Compound, Space group, Theory, Plasma frequency [eV], Rms Fermi velocity [×10⁵ m/s], Resistivity times mean free path [×10⁻¹⁶ Ω m²], Lowest plasma frequency [eV], Highest plasma frequency [eV], Resistivity times mean free path along best axis [×10⁻¹⁶ Ω m²]
GdUIr₂, "P2₁/m, monoclinic", r2SCAN meta-GGA, 3.40, 3.79, 19.3, 3.23, 3.54, 18.4
Ca2AuIn3, Pmm2, r2SCAN meta-GGA, 4.90, 8.67, 18.8, 3.26, 7.02, 10.1